Simulation summary

Fe2AlGe (space group P4/mmm) by r2SCAN => shortest Fe–Al bond length 2.52 Å, shortest Fe–Ge bond length 2.52 Å
Y6P5Br (space group C2/m) by r2SCAN => shortest Y–P bond length 2.70 Å, shortest Y–Br bond length 3.01 Å
Cs3NbSe4 (space group Pnma) by r2SCAN+rVV10 => shortest Nb–Se bond length 2.40 Å, shortest Cs–Se bond length 3.53 Å
Zr3NiIr2ZnGa2 (space group Amm2) by r2SCAN => shortest Ni–Ga bond length 2.46 Å, shortest Ni–Zn bond length 2.52 Å, shortest Ir–Ga bond length 2.70 Å, shortest Zr–Ir bond length 2.76 Å
Ba3Hf2ZrO9 (space group P-3m1) by r2SCAN => shortest Hf–O bond length 2.09 Å, shortest Zr–O bond length 2.10 Å, shortest Ba–O bond length 2.96 Å
morinite (NaCa2Al2(PO4)2(OH)F4·2H2O) by r2SCAN => shortest H–O bond length 0.98 Å, shortest P–O bond length 1.52 Å, shortest Al–F bond length 1.79 Å, shortest Na–F bond length 2.16 Å, shortest Ca–F bond length 2.27 Å
LaF3 (space group P63/mmc) by r2SCAN => shortest La–F bond length 2.40 Å
LiBaTmCl6 (space group P-31c) by r2SCAN+rVV10 => shortest Li–Cl bond length 2.56 Å, shortest Tm–Cl bond length 2.59 Å, shortest Ba–Cl bond length 3.06 Å
LaPd6Te2 (space group I4mm) by r2SCAN => shortest Pd–Te bond length 2.59 Å, shortest La–Pd bond length 2.95 Å
Mg5Ga12Al2 (space group C2/m) by r2SCAN => first-neighbor distance r(Ga–Ga) 2.57 Å, shortest Ga–Al bond length 2.67 Å, shortest Mg–Ga bond length 2.84 Å
PrFe4B4 (space group P42/n) by r2SCAN => first-neighbor distance r(B–B) 1.75 Å, shortest Fe–B bond length 2.02 Å, shortest Pr–B bond length 2.80 Å
CsRbMoSe4 (space group P21/m) by r2SCAN+rVV10 => shortest Mo–Se bond length 2.31 Å, shortest Rb–Se bond length 3.40 Å, shortest Cs–Se bond length 3.67 Å
Mn2OCl2 (space group Fddd) by r2SCAN+U => shortest Mn–O bond length 2.06 Å, shortest Mn–Cl bond length 2.57 Å
LiTlSeO4 (space group P63) by r2SCAN => shortest Se–O bond length 1.64 Å, shortest Li–O bond length 1.93 Å, shortest Tl–O bond length 2.84 Å
Sr2CuO2IBr (space group I4mm) by r2SCAN+rVV10 => shortest Cu–O bond length 2.00 Å, shortest Sr–O bond length 2.58 Å, shortest Cu–Br bond length 3.04 Å, shortest Sr–I bond length 3.33 Å
Rb4LiCu3F12 (space group I4/mmm) by r2SCAN => shortest Cu–F bond length 1.88 Å, shortest Li–F bond length 2.05 Å, shortest Rb–F bond length 2.87 Å
Sr3Au2In9 (space group Immm) by r2SCAN => shortest Au–In bond length 2.87 Å, first-neighbor distance r(In–In) 2.93 Å, shortest Sr–Au bond length 3.40 Å, shortest Sr–In bond length 3.48 Å
Mg2RhAg2 (space group Cmmm) by r2SCAN => shortest Mg–Rh bond length 2.66 Å, first-neighbor distance r(Ag–Ag) 2.78 Å
C16H40CuN14 (space group I4/m) by r2SCAN+rVV10 => shortest C–H bond length 1.09 Å, first-neighbor distance r(N–N) 1.16 Å, shortest C–N bond length 1.52 Å, shortest Cu–N bond length 1.97 Å
ordered Sr2PBr0.5Cl0.5 (space group P2/m) by r2SCAN+rVV10 => shortest Sr–P bond length 2.98 Å, shortest Sr–Cl bond length 3.26 Å, shortest Sr–Br bond length 3.28 Å
Mg3AgGa12 (space group P4/mmm) by r2SCAN => shortest Ag–Ga bond length 2.90 Å, first-neighbor distance r(Ga–Ga) 2.90 Å, shortest Mg–Ga bond length 2.93 Å
ZrNiZn11 (space group C2/m) by r2SCAN => shortest Ni–Zn bond length 2.47 Å, first-neighbor distance r(Zn–Zn) 2.49 Å, shortest Zr–Zn bond length 3.00 Å
Ca2Ir2Ge (space group C2/c) by r2SCAN => shortest Ir–Ge bond length 2.48 Å, shortest Ca–Ir bond length 2.98 Å
Rh6PdPt2 (space group P42/mnm) by r2SCAN => first-neighbor distance r(Rh–Rh) 2.64 Å, shortest Rh–Pt bond length 2.68 Å, shortest Pd–Pt bond length 2.73 Å
β-C2H2O4 by r2SCAN+rVV10 => shortest H–O bond length 1.01 Å, shortest C–O bond length 1.22 Å
VMnCoPt (space group Pmmm) by r2SCAN => shortest Mn–Pt bond length 2.63 Å, shortest V–Co bond length 2.63 Å
Tl3CuBr9 (space group Cc) by r2SCAN+U+rVV10 => shortest Cu–Br bond length 2.39 Å, shortest Tl–Br bond length 2.53 Å
ordered Mg0.25Zn0.75CO3 (space group R-3) by r2SCAN => shortest C–O bond length 1.28 Å, shortest Mg–O bond length 2.09 Å, shortest Zn–O bond length 2.11 Å
Sr2NiIr3Sb4 (space group P-4m2) by r2SCAN => shortest Ir–Sb bond length 2.63 Å, shortest Ni–Sb bond length 2.63 Å, shortest Sr–Ni bond length 3.44 Å
Pt5SiSb (space group P4/mmm) by r2SCAN => shortest Pt–Si bond length 2.45 Å, shortest Pt–Sb bond length 2.80 Å
Ba2Pd5P (space group I4mm) by r2SCAN => shortest Pd–P bond length 2.34 Å, shortest Ba–Pd bond length 3.03 Å
BaLa4Cr4TiO15 (space group C2/c) by r2SCAN+U => shortest Ti–O bond length 1.93 Å, shortest Cr–O bond length 1.95 Å, shortest La–O bond length 2.43 Å, shortest Ba–O bond length 2.64 Å